Simulation summary

compound & space group & experiment & method & result \\
\hline
BaP3 & P21/c & - & r2SCAN+rVV10 & bulk modulus 45 GPa \\
rhombohedral Al$_4$Pd$_2$Mn & #166 & - & GGA-PBEsol & density 6.026 g/cm³; mean distance to the nearest neighbour 2.537 Å; lattice constant a 4.203 Å; lattice constant c 20.31 Å; mean distance from the Pd site to its 11 nearest neighbours 2.664 Å \\
BaInGe & P3m1 & - & r²SCAN & states at the Fermi level per eV per atom of its element (Ba 5d) 0.55; states at the Fermi level per eV per atom of its element (In 5s) 0.043; states at the Fermi level per eV per atom of its element (In 5p) 0.29; states at the Fermi level per eV per atom of its element (Ge 4s) 0.019; states at the Fermi level per eV per atom of its element (Ge 4p) 0.26 \\
orthorhombic InAgS$_2$ & - & InAgS2 (chalcopyrite, I-42d): bulk modulus 54.1 GPa & r²SCAN & bulk modulus 58 GPa \\
monoclinic RhLa$_2$Si$_2$ & #12 & - & r²SCAN & elastic constant (C11) 107 GPa; elastic constant (C12) 64.1 GPa; elastic constant (C13) 56.0 GPa; elastic constant (C22) 119 GPa; elastic constant (C23) 67.2 GPa; elastic constant (C33) 124 GPa \\
Bi2TeS2 & R3m & - & r2SCAN+rVV10 & electron mass (in the ab plane) 0.24 m_e; electron mass (along c) 0.82 m_e \\
trigonal Be$_2$MgAs$_2$ & #164 & - & r²SCAN & highest phonon frequency 544 cm-1; highest longitudinal phonon frequency at gamma 506 cm-1; mean phonon frequency 269 cm-1; Debye temperature of the mean phonon frequency 516 K; widest phonon gap 45 cm-1; zero point energy 50.1 meV/atom \\
tetragonal La$_2$GeS & #141 & - & r²SCAN & net moment 0.00 μB/atom \\